KB4P5 (No. 17) by r2SCAN -> unit cell volume 284.8 Å³, number of atoms in the cell 20